First-principles data

We ran DFT-r2SCAN on Rb3InH6 (Cmc21) and found that its me* is 0.73 mₑ.
We ran DFT-r2SCAN on RbReCl6 (R-3) and found that its average volume per atom is 27.1 Å³/atom.
When RhCo3 (P-6m2) (uniaxial [0001] strain of +1%, laterally clamped) is calculated with DFT-PBEsol, the near-Fermi-level density of states (DOS, window half-width ≈ 0.2 eV) is 1.100 states/eV per atom, the average Fermi velocity is 2.975 10⁵ m/s, the spin polarization P close to the Fermi level is -27.62 %, the largest single-site spin moment (m_max) is 1.741 Bohr magnetons, the elastic strain energy is 1.382 meV atom⁻¹ and the uniaxial stress (tension positive) is 4.236 GPa.
We ran r2SCAN+rVV10 on La4PtTe3 (Cmmm) and found that its C44 is 18.0 GPa, its C55 is 44.4 GPa and its C66 is 20.2 GPa.
When In3Ga3Sb2P4 (Cm) is calculated with optB88-vdW (remark: doubtful: it includes the strain energy of another functional's geometry), the ΔH_mix relative to InGaP2 (Cm) and InGaSb2 (Cm) is 43.24 meV atom⁻¹.
When hole-type charge carriers in Ca5P3F (P63/mcm) is calculated with HSE06 + SOC, the thermopower at 900 K for a doping level of 1e+18 cm⁻³ is 459 μV/K, the thermopower at 900 K for a doping level of 1e+19 cm⁻³ is 266 μV/K and the thermopower at 900 K for a doping level of 1e+20 cm⁻³ is 107 μV/K.
We ran r2SCAN+rVV10 on amorphous Al0.8Ca0.2O0.685N0.476 (remark: a learned potential made the glass) and found that its density (d) is 3.036 g/cm^3, its modulus of elasticity in tension is 154.415 GPa, its ⟨CN_cation⟩ is 4.513, its average bond length is 1.999 Å and its formation energy per atom is -2.418 eV atom⁻¹.
We ran revTPSS on InScSe2 (P4/mmm) (remark: doubtful: it includes the strain energy of another functional's geometry) and found that its E_form is -0.98 eV atom⁻¹.